First-principles data

Compound & Space group & Method & Remark & Result \\
\hline
AgCu2SiF8 & P-1 & r²SCAN & - & elastic stiffness constant C$_{45}$ 2.4 GPa; elastic stiffness constant C$_{46}$ -4.5 GPa; elastic stiffness constant C$_{56}$ -2.9 GPa \\
SmRhIn & P-62m & r²SCAN & metallic, and in good metals electrons carry most of the heat & bulk-to-shear modulus ratio 3.12; compressional wave velocity 3.96 km s⁻¹; sound velocity v$_{T}$ (shear mode) 1.88 km s⁻¹; Debye sound velocity v$_{D}$ 2.11 km s⁻¹; Debye temperature θ$_{D}$ 225 K; minimum lattice thermal conductivity 0.55 W/mK \\
Al$_{4}$AgCu$_{3}$Ca$_{2}$ & #115 & r²SCAN & - & distance between the nearest copper and aluminum atoms 2.45 Å; distance between the nearest silver and aluminum atoms 2.55 Å; distance between the nearest calcium and copper atoms 3.19 Å \\
CuPt$_{2}$Si$_{4}$ & #166 & r²SCAN & - & number of electrons in occupied 5d states per Pt atom 8.9; occupied Pt 5d band center relative to the Fermi level -5.23 eV; number of electrons in occupied 3d states per Cu atom 9.7; occupied Cu 3d band center relative to the Fermi level -3.74 eV; number of electrons in occupied 3p states per Si atom 2.8; occupied Si 3p band center relative to the Fermi level -4.43 eV \\